* Mg2In3 (R-3m), -4.5% biaxial strain in the (11-20) plane: r²SCAN V/N 23.1 Å³ per atom
* tetragonal VAu4 (I4/m), double counting: fixed, kelvin: 600: r2SCAN+DMFT at 600 K with a fixed double counting minimum of the magnetic-ion character at the VBM and at the CBM (DMFT, 0 if gapless or if the gap is set by a wide band) 0.00 %
* monoclinic Ra2GdAg5S6 (C2/m): r²SCAN minimum Ag–S interatomic distance 2.40 Å, minimum Gd–S interatomic distance 2.80 Å, minimum Ra–S interatomic distance 3.25 Å
* monoclinic Fe2O(SO4)2(11-1) (C2/m), outermost layer O (out of OS), subsurface O, S (out of OS) and O, from the bulk band edges: HSE surface ionization potential 10.47 eV